DFT results

compound; symmetry; system; functional; result
VRu2Zn; P4/mmm, no. 123; -0.5% uniaxial strain along [110]; r²SCAN; minimum optical phonon frequency ω_min at the Γ point (imaginary modes negative) 83.79 cm⁻¹
Pr2BiO2; I4/mmm, no. 139; -; r²SCAN; compression modulus 67 GPa
Mg2ZrIn3; P4/mmm, no. 123; -; r²SCAN; "mass density 6.02 g/cm^3; E_hull (compound itself excluded from the hull) 93 meV per atom; energy of cohesion 2.92 eV per atom; density of states at the Fermi level 0.59 per eV per atom"
Hf2PtZn; P4/mmm, no. 123; -; r²SCAN; "imaginary part of the interband dielectric function at 0.5 eV 46; imaginary part of the interband dielectric function at 0.75 eV 30; imaginary part of the interband dielectric function at 1 eV 30; imaginary part of the interband dielectric function at 1.25 eV 29; imaginary part of the interband dielectric function at 1.5 eV 25; imaginary part of the interband dielectric function at 2 eV 21"